With r2SCAN+rVV10, we obtain for CoHoCsSe3 (#63) (at 300 K) a median vg of heat-carrying phonons along the direction of lowest κ of 0.98 km s⁻¹ and a median phonon scattering time for heat-carrying modes in the direction of poorest heat conduction of 18 ps.
With r2SCAN meta-GGA, we obtain for Ta2La2BaN6 (#139) (at 600 K) a median vg of heat-carrying phonons along the direction of lowest κ of 1.8 km s⁻¹ and a median phonon scattering time for heat-carrying modes in the direction of poorest heat conduction of 6.9 ps.
Calculations on 2H-molybdenum disulfide (at 300 K) with r2SCAN+rVV10 yield a median velocity of phonons carrying heat along the best-conducting direction of 3.3 km s⁻¹ and a median lifetime of heat-carrying phonons along the direction of highest thermal conductivity of 32 ps.
With r2SCAN+rVV10, we obtain for Sc2Se3 (R-3m) (at 600 K) a median velocity of phonons carrying heat along the best-conducting direction of 1.9 km s⁻¹ and a median lifetime of heat-carrying phonons along the direction of highest thermal conductivity of 5.5 ps.
Calculations on FeOCl-type titanium nitride iodide (at 300 K) with r2SCAN+rVV10 yield a median velocity of phonons carrying heat along the best-conducting direction of 2.1 km s⁻¹ and a median lifetime of heat-carrying phonons along the direction of highest thermal conductivity of 14 ps.
Calculations on AlCa3Sb3 (#62) (at 600 K) with r2SCAN+rVV10 yield a median velocity of phonons carrying heat along the best-conducting direction of 1.6 km s⁻¹ and a median lifetime of heat-carrying phonons along the direction of highest thermal conductivity of 5.3 ps.
With r2SCAN meta-GGA, we obtain for TiYO3F (#12) (at 300 K) a median vg of heat-carrying phonons along the direction of lowest κ of 1.7 km s⁻¹ and a median phonon scattering time for heat-carrying modes in the direction of poorest heat conduction of 13 ps.
Calculations on ordered W0.5Mo0.5Se2 (#164) (at 300 K) with r2SCAN+rVV10 yield a median velocity of phonons carrying heat along the best-conducting direction of 2.4 km s⁻¹ and a median lifetime of heat-carrying phonons along the direction of highest thermal conductivity of 44 ps.
With r2SCAN meta-GGA, we obtain for CaPtB2O6 (#148) (at 300 K) a median vg of heat-carrying phonons along the direction of lowest κ of 2.2 km s⁻¹ and a median phonon scattering time for heat-carrying modes in the direction of poorest heat conduction of 23 ps.
Calculations on PtAsS4 (#12) (at 600 K) with r2SCAN+rVV10 yield a median vg of heat-carrying phonons along the direction of lowest κ of 1.3 km s⁻¹ and a median phonon scattering time for heat-carrying modes in the direction of poorest heat conduction of 21 ps.
With r2SCAN+rVV10, we obtain for GaGeAsS (#156) (at 600 K) a median velocity of phonons carrying heat along the best-conducting direction of 2.0 km s⁻¹ and a median lifetime of heat-carrying phonons along the direction of highest thermal conductivity of 14 ps.
With r2SCAN meta-GGA, we obtain for Ca2BN2F (Pnma) (at 300 K) a median velocity of phonons carrying heat along the best-conducting direction of 2.4 km s⁻¹ and a median lifetime of heat-carrying phonons along the direction of highest thermal conductivity of 3.3 ps.
Calculations on Sn3S4 (C2/m) (at 300 K) with r2SCAN+rVV10 yield a median vg of heat-carrying phonons along the direction of lowest κ of 1.0 km s⁻¹ and a median phonon scattering time for heat-carrying modes in the direction of poorest heat conduction of 7.2 ps.
With r2SCAN meta-GGA, we obtain for chromium carbodiimide (Cr2(CN2)3) (#167) (at 600 K) a median group velocity of heat-carrying phonons of 3.7 km s⁻¹.
With r2SCAN+rVV10, we obtain for VRbP2S7 (#5) (at 300 K) a median velocity of phonons carrying heat along the best-conducting direction of 1.3 km s⁻¹ and a median lifetime of heat-carrying phonons along the direction of highest thermal conductivity of 2.0 ps.
Calculations on ZnAlON (Pca21) (at 300 K) with r2SCAN meta-GGA yield a median vg of heat-carrying phonons along the direction of lowest κ of 2.6 km s⁻¹ and a median phonon scattering time for heat-carrying modes in the direction of poorest heat conduction of 81 ps.
Calculations on PrKTe4 (#125) (at 300 K) with r2SCAN+rVV10 yield a median vg of heat-carrying phonons along the direction of lowest κ of 0.98 km s⁻¹ and a median phonon scattering time for heat-carrying modes in the direction of poorest heat conduction of 16 ps.
With r2SCAN meta-GGA, we obtain for Cr3NiS6 (#148) (at 600 K) a median velocity of phonons carrying heat along the best-conducting direction of 2.6 km s⁻¹ and a median lifetime of heat-carrying phonons along the direction of highest thermal conductivity of 4.3 ps.
Calculations on gallium oxychloride (GaOCl) (#59) (at 300 K) with r2SCAN+rVV10 yield a median velocity of phonons carrying heat along the best-conducting direction of 3.7 km s⁻¹ and a median lifetime of heat-carrying phonons along the direction of highest thermal conductivity of 22 ps.
With r2SCAN+rVV10, we obtain for SnPtS4 (#10) (at 600 K) a median velocity of phonons carrying heat along the best-conducting direction of 2.8 km s⁻¹ and a median lifetime of heat-carrying phonons along the direction of highest thermal conductivity of 13 ps.
Calculations on Sr2BN2Br (#166) (at 600 K) with r2SCAN meta-GGA yield a median group velocity of heat-carrying phonons of 2.1 km s⁻¹.
With r2SCAN+rVV10, we obtain for UCoKSe3 (#63) (at 300 K) a median vg of heat-carrying phonons along the direction of lowest κ of 1.1 km s⁻¹ and a median phonon scattering time for heat-carrying modes in the direction of poorest heat conduction of 23 ps.
With r2SCAN+rVV10, we obtain for Bi3LaS6 (#11) (at 300 K) a median vg of heat-carrying phonons along the direction of lowest κ of 0.92 km s⁻¹ and a median phonon scattering time for heat-carrying modes in the direction of poorest heat conduction of 19 ps.
With r2SCAN meta-GGA, we obtain for calcium ferrite-type CaAl2O4 (at 600 K) a median vg of heat-carrying phonons along the direction of lowest κ of 4.3 km s⁻¹ and a median phonon scattering time for heat-carrying modes in the direction of poorest heat conduction of 2.3 ps.